Computed values

[r2SCAN+rVV10] KHgPS₄ (P2₁/m): energy above hull = 40 meV/atom, cohesive energy = 3.10 eV/atom, density = 3.86 g/cm³, formation energy with spin-orbit coupling = -0.597 eV/atom